DFT results

According to EAM (force field), Co9FeTi2 [P4/mmm] has a Hill shear modulus of 53.13 GPa, a Hill-averaged Young's modulus of 143.4 GPa, an elastic stiffness coefficient c11 of 200.3 GPa, an elastic stiffness coefficient c12 of 130.9 GPa, an elastic stiffness coefficient c13 of 147.8 GPa and an elastic stiffness coefficient c33 of 180.6 GPa. At the DFT-PBEsol level, Na2Mg2Si2O7 [P-31m] shows a Hill shear modulus of 64.29 GPa, a Hill-averaged Young's modulus of 162.7 GPa, an elastic stiffness coefficient c11 of 219.8 GPa, an elastic stiffness coefficient c12 of 67.30 GPa and an elastic stiffness coefficient c13 of 46.16 GPa. According to SevenNet-l3i5+D3(BJ) (machine-learned potential), ordered Zn2Si0.5Ge0.5O4 [C2/m] has a Hill shear modulus of 66.47 GPa, a Hill-averaged Young's modulus of 177.3 GPa, a ν (Hill average) of 0.333, a longitudinal acoustic velocity (polycrystalline average) of 6.889 km/s, an aggregate shear-wave velocity VS of 3.445 km/s and a Debye temperature (elastic) of 527.4 K. According to MACE-MPA-0 (machine-learned potential), HgLaSSb [R-3m] has a Hill shear modulus of 12.10 GPa, a Hill-averaged Young's modulus of 33.65 GPa, an elastic stiffness coefficient c11 of 78.50 GPa, an elastic stiffness coefficient c12 of 55.19 GPa, an elastic stiffness coefficient c13 of 31.31 GPa and an elastic stiffness coefficient c33 of 73.59 GPa. At the SevenNet-0 (machine-learned potential) level, BrMgO6Tl [P312] shows a Hill shear modulus of 29.83 GPa, a Hill-averaged Young's modulus of 81.88 GPa, an elastic stiffness coefficient c11 of 182.5 GPa, an elastic stiffness coefficient c12 of 103.5 GPa, an elastic stiffness coefficient c13 of 65.81 GPa and an elastic stiffness coefficient c33 of 145.2 GPa. At the MACE-MPA-0 (machine-learned potential) level, C2MgNiO6 [R-3] shows a Hill shear modulus of 66.60 GPa, a Hill-averaged Young's modulus of 167.3 GPa, an elastic stiffness coefficient c11 of 257.2 GPa, an elastic stiffness coefficient c12 of 77.42 GPa, an elastic stiffness coefficient c13 of 58.69 GPa and an elastic stiffness coefficient c33 of 158.9 GPa. At the SevenNet-0 (machine-learned potential) level, InNSc2 [R-3m] shows a Hill shear modulus of 44.45 GPa, a Hill-averaged Young's modulus of 120.2 GPa, an elastic stiffness coefficient c11 of 216.4 GPa, an elastic stiffness coefficient c12 of 118.5 GPa, an elastic stiffness coefficient c13 of 94.04 GPa and an elastic stiffness coefficient c33 of 181.3 GPa. At the DFT-PBEsol level, HfLuO6Sb [P312] shows a Hill shear modulus of 77.00 GPa, a Hill-averaged Young's modulus of 198.6 GPa, an elastic stiffness coefficient c11 of 301.1 GPa, an elastic stiffness coefficient c12 of 139.2 GPa and an elastic stiffness coefficient c13 of 107.5 GPa. According to PET-OMat-S (machine-learned potential), BrCa3Cl5 [Amm2] has a Hill shear modulus of 12.14 GPa, a Hill-averaged Young's modulus of 31.94 GPa, a ν (Hill average) of 0.316, a longitudinal acoustic velocity (polycrystalline average) of 4.056 km/s, an aggregate shear-wave velocity VS of 2.104 km/s and a Debye temperature (elastic) of 238.5 K. At the DFT-PBEsol level, H2K2Te [C2/c] shows a Hill shear modulus of 5.04 GPa, a Hill-averaged Young's modulus of 13.53 GPa, a ν (Hill average) of 0.343, a longitudinal acoustic velocity (polycrystalline average) of 2.842 km/s and an aggregate shear-wave velocity VS of 1.391 km/s. According to SevenNet-l3i5 (machine-learned potential), Pb6S5Se [C2/m] has a Hill shear modulus of 24.02 GPa, a Hill-averaged Young's modulus of 62.32 GPa, a ν (Hill average) of 0.297, a longitudinal acoustic velocity (polycrystalline average) of 3.347 km/s, an aggregate shear-wave velocity VS of 1.798 km/s and a Debye temperature (elastic) of 197.8 K. According to PET-MAD-S 1.6 (machine-learned potential), Pb3SbY4Zr4 [I4mm] has a Hill shear modulus of 36.39 GPa, a Hill-averaged Young's modulus of 91.70 GPa, a max. Γ phonon freq. (computed cell) of 203.0 1/cm, a mixing energy relative to YZrPb and YZrSb in the P4/nmm structure of 5.493 meV/atom, a ν (Hill average) of 0.260 and a longitudinal acoustic velocity (polycrystalline average) of 3.850 km/s. According to PET-OMat-S (machine-learned potential), Al4Ir4NiPt2Rh [I4mm] has a Hill shear modulus of 87.21 GPa, a Hill-averaged Young's modulus of 230.9 GPa, a max. Γ phonon freq. (computed cell) of 385.8 1/cm, a mixing energy relative to Ir2PtNiAl2 and Ir2PtRhAl2 in the P4mm structure of 11.87 meV/atom, a ν (Hill average) of 0.324 and a longitudinal acoustic velocity (polycrystalline average) of 4.861 km/s. At the MACE-MPA-0 (machine-learned potential) level, Mg2O6PbZr [R3] shows a Hill shear modulus of 72.14 GPa, a Hill-averaged Young's modulus of 184.6 GPa, an elastic stiffness coefficient c11 of 247.4 GPa, an elastic stiffness coefficient c12 of 104.7 GPa, an elastic stiffness coefficient c13 of 84.03 GPa and an elastic stiffness coefficient c33 of 221.8 GPa. According to PET-MAD-S 1.6 (machine-learned potential), AlCl4Cs2F4Sc [I4/mmm] has a Hill shear modulus of 28.17 GPa, a Hill-averaged Young's modulus of 70.87 GPa, an elastic stiffness coefficient c11 of 89.67 GPa, an elastic stiffness coefficient c12 of 48.45 GPa, an elastic stiffness coefficient c13 of 25.66 GPa and an elastic stiffness coefficient c33 of 70.20 GPa. At the DFT-PBEsol level, HgLi2O4Pb [I-42m] shows a Hill shear modulus of 16.75 GPa, a Hill-averaged Young's modulus of 45.50 GPa, an elastic stiffness coefficient c11 of 130.5 GPa, an elastic stiffness coefficient c12 of 71.50 GPa and an elastic stiffness coefficient c13 of 59.59 GPa.